When CoIr2Pd (No. 166) is calculated with r2SCAN meta-GGA, the largest spin magnetic moment in an atom-centered sphere is 2.12 Bohr magnetons.
When a cubic YB6(111)/tetragonal Pd4S(100) stack is calculated with r2SCAN+rVV10, the work of interfacial separation is 3.45 J m-2, the minimum distance across the interface d_min is 2.16 Å and the contact potential difference is -0.751 eV.
When Cs4Ag3CaF12 (No. 229) is calculated with r2SCAN meta-GGA, the g(EF) is 0.13 per eV per atom.
When Cs2Zn2O3 (No. 12) is calculated with r2SCAN meta-GGA, the abs(CQ) for Zn is 18.3 MHz and the Zn NQR frequency ν_NQR (highest line) is 5.41 MHz.
When interstitial H in ZnBe3Se4 (P-43m) is calculated with DD-RSH-CAM, the E(+/−) - E_VBM is 1.88 eV and the E_CBM - E(+/−) is 2.11 eV.
We ran r2SCAN meta-GGA on BaCuHg2F8 (No. 2) and found that its density of states effective mass for electrons is 0.56 m₀, its NC (300 K) is 1.1e+19 cm⁻³, its energy separation to the next conduction band of the same spin is 0.46 eV, its effective mass (holes) is 29 m₀, its hole DOS mass mdh is 16 m₀ and its VB effective density of states at room temperature is 1.5e+21 cm⁻³.
When NaAlF4 (sodium tetrafluoroaluminate) (No. 63) is calculated with HSE06 hybrid DFT, the computed electronic band gap is 9.27 eV.
We ran r2SCAN meta-GGA on La2Rh3Ge (No. 166) and found that its ε′(633 nm) is -0.05 and its ε″(633 nm) is 22.